Calculated properties

| Crystal | Symmetry | Functional | Unit cell volume (Z = 2) [Å³] |
|---|---|---|---|
| MoSeS | P-3m1, trigonal | r2SCAN+rVV10 | 116.0 |